DFT results

According to r2SCAN+rVV10, orthorhombic AlTeBr [Pnnm, no. 58] has a mean atomic volume of 31.8 Å³/atom. According to r2SCAN, monoclinic titanium niobium oxide [Cm, no. 8] has a mean atomic volume of 13.4 Å³/atom. At the r2SCAN level, Ba3BiRuIrO9 [Cc] shows a mean atomic volume of 15.1 Å³/atom. At the HSE06 level, tetragonal Ta5Cu [P4/mmm, no. 123] shows a mean atomic volume of 17.1 Å³/atom. According to r2SCAN, LaCo2Ge2 [I4/mmm] has a mean atomic volume of 17.3 Å³/atom. At the r2SCAN level, Na3In3RhO8 [R-3m] shows a mean atomic volume of 12.8 Å³/atom. At the HSE06 level, scheelite-type BaWO4 [I41/a] (+1% biaxial strain in the (100) plane) shows a mean atomic volume of 17.1 Å³/atom. According to CHGNet 0.3.0 (machine-learned potential), monoclinic Bi2SbS2 [C2/m, no. 12] (+1.5% biaxial strain in the (001) plane) has a mean atomic volume of 29.7 Å³/atom.